First-principles data

CuNb$_{2}$O$_{6}$ (C2/m) | HSE06 (remark: not the ground state) | volume of the conventional unit cell: 218.4 Å³ | number of formula units Z: 2 | volume per atom: 12.13 Å³